r²SCAN gives MgZr6O12 (R-3) a site-resolved magnetic moment (Zr) of 0.12 Bohr magnetons.
r²SCAN gives Ta5Mo3 (C2/m) a DOS(E_F) of 0.75 per eV per atom.